[r2SCAN + SOC] CoAgSe₂ (space group R3m, #160): valence-band spin splitting Δv = 0.00 meV, linear-in-k valence-band spin-splitting parameter = 0.05 eV Å, spin-splitting energy ΔE (CB) = 3 meV
[r2SCAN + SOC] ZrP₂Se₇ (space group Fddd, #70): valence-band spin splitting Δv = 0.00 meV, linear-in-k valence-band spin-splitting parameter = 0.00 eV Å, spin-splitting energy ΔE (CB) = 0.00 meV, conduction-band spin-splitting constant α = 0.00 eV Å
[r2SCAN + SOC] V₂LiO₆H (space group C2/c, #15): valence-band spin splitting Δv = 0.00 meV, linear-in-k valence-band spin-splitting parameter = 0.00 eV Å, spin-splitting energy ΔE (CB) = 0.00 meV, conduction-band spin-splitting constant α = 0.00 eV Å
[r2SCAN + SOC] Bi₂Rb₄O₅ (space group Cm, #8): valence-band spin splitting Δv = 7 meV, linear-in-k valence-band spin-splitting parameter = 0.09 eV Å, spin-splitting energy ΔE (CB) = 120 meV, conduction-band spin-splitting constant α = 0.55 eV Å
[r2SCAN + SOC] C₁₀H₁₂N₄O₄ (space group P2₁, #4): valence-band spin splitting Δv = 0.00 meV, spin-splitting energy ΔE (CB) = 0.00 meV
[r2SCAN + SOC] C₁₈H₁₆Cl₄N₂O₂ (space group P1̄, #2): valence-band spin splitting Δv = 0.00 meV, linear-in-k valence-band spin-splitting parameter = 0.00 eV Å, spin-splitting energy ΔE (CB) = 0.00 meV, conduction-band spin-splitting constant α = 0.00 eV Å
[r2SCAN + SOC] AgNO₃ (space group P2₁2₁2, #18): valence-band spin splitting Δv = 6 meV, linear-in-k valence-band spin-splitting parameter = 0.08 eV Å, spin-splitting energy ΔE (CB) = 2 meV
[r2SCAN + SOC] YRbP₂O₇ (space group P2₁/c, #14): valence-band spin splitting Δv = 0.00 meV, linear-in-k valence-band spin-splitting parameter = 0.00 eV Å, spin-splitting energy ΔE (CB) = 0.00 meV, conduction-band spin-splitting constant α = 0.00 eV Å
[r2SCAN + SOC] C₁₁H₁₀N₂O₅S (space group P1̄, #2): valence-band spin splitting Δv = 0.00 meV, linear-in-k valence-band spin-splitting parameter = 0.00 eV Å, spin-splitting energy ΔE (CB) = 0.00 meV, conduction-band spin-splitting constant α = 0.00 eV Å
[r2SCAN + SOC] sumanene (C₂₁H₁₂): valence-band spin splitting Δv = 0.00 meV, spin-splitting energy ΔE (CB) = 0.00 meV
[r2SCAN + SOC] CaBa₂B₆O₁₂ (space group R3̄c, #167): valence-band spin splitting Δv = 0.00 meV, linear-in-k valence-band spin-splitting parameter = 0.00 eV Å, spin-splitting energy ΔE (CB) = 0.00 meV, conduction-band spin-splitting constant α = 0.00 eV Å
[r2SCAN + SOC] TlCdSF (space group R-3m): valence-band spin splitting Δv = 0.00 meV, linear-in-k valence-band spin-splitting parameter = 0.00 eV Å, spin-splitting energy ΔE (CB) = 0.00 meV, conduction-band spin-splitting constant α = 0.00 eV Å
[r2SCAN + SOC] ThLiAsO (space group P4/nmm, #129): valence-band spin splitting Δv = 0.00 meV, linear-in-k valence-band spin-splitting parameter = 0.00 eV Å, spin-splitting energy ΔE (CB) = 0.00 meV, conduction-band spin-splitting constant α = 0.00 eV Å
[r2SCAN + SOC] GaCdCl₄ (space group P1̄, #2): valence-band spin splitting Δv = 0.00 meV, linear-in-k valence-band spin-splitting parameter = 0.00 eV Å, spin-splitting energy ΔE (CB) = 0.00 meV, conduction-band spin-splitting constant α = 0.00 eV Å
[r2SCAN + SOC] CaSeO₄ (space group Cmcm, #63): valence-band spin splitting Δv = 0.00 meV, linear-in-k valence-band spin-splitting parameter = 0.00 eV Å, spin-splitting energy ΔE (CB) = 0.00 meV, conduction-band spin-splitting constant α = 0.00 eV Å
[r2SCAN + SOC] PdK₂S₈O₂₆ (space group P1̄, #2): valence-band spin splitting Δv = 0.00 meV, linear-in-k valence-band spin-splitting parameter = 0.00 eV Å, spin-splitting energy ΔE (CB) = 0.00 meV, conduction-band spin-splitting constant α = 0.00 eV Å
[r2SCAN + SOC] C₁₉H₁₆BrOP (space group P2₁, #4): valence-band spin splitting Δv = 0.00 meV, spin-splitting energy ΔE (CB) = 0.00 meV
[r2SCAN + SOC] ZrY₂O₅ (space group Pnma, #62): valence-band spin splitting Δv = 0.00 meV, linear-in-k valence-band spin-splitting parameter = 0.00 eV Å, spin-splitting energy ΔE (CB) = 0.00 meV, conduction-band spin-splitting constant α = 0.00 eV Å
[r2SCAN + SOC] SnAc₂I₂ (space group R3̄m, #166): valence-band spin splitting Δv = 0.00 meV, linear-in-k valence-band spin-splitting parameter = 0.00 eV Å, spin-splitting energy ΔE (CB) = 0.00 meV, conduction-band spin-splitting constant α = 0.00 eV Å
[r2SCAN + SOC] SnZnCd₂F₈ (space group Cmmm, #65): valence-band spin splitting Δv = 0.00 meV, linear-in-k valence-band spin-splitting parameter = 0.00 eV Å, spin-splitting energy ΔE (CB) = 0.00 meV, conduction-band spin-splitting constant α = 0.00 eV Å
[r2SCAN + SOC] Rb₃H₂I (space group P3̄m1, #164): valence-band spin splitting Δv = 0.00 meV, linear-in-k valence-band spin-splitting parameter = 0.00 eV Å, spin-splitting energy ΔE (CB) = 0.00 meV, conduction-band spin-splitting constant α = 0.00 eV Å
[r2SCAN + SOC] Bi₄CaS₇ (space group Cm, #8): valence-band spin splitting Δv = 0.00 meV, linear-in-k valence-band spin-splitting parameter = 0.17 eV Å, spin-splitting energy ΔE (CB) = 120 meV, conduction-band spin-splitting constant α = 1.1 eV Å
[r2SCAN + SOC] InLaBr₄ (space group R3̄m, #166): valence-band spin splitting Δv = 0.00 meV, linear-in-k valence-band spin-splitting parameter = 0.00 eV Å, spin-splitting energy ΔE (CB) = 0.00 meV, conduction-band spin-splitting constant α = 0.00 eV Å
[r2SCAN + SOC] SrSO₄ (space group Cmcm, #63): valence-band spin splitting Δv = 0.00 meV, linear-in-k valence-band spin-splitting parameter = 0.00 eV Å, spin-splitting energy ΔE (CB) = 0.00 meV, conduction-band spin-splitting constant α = 0.00 eV Å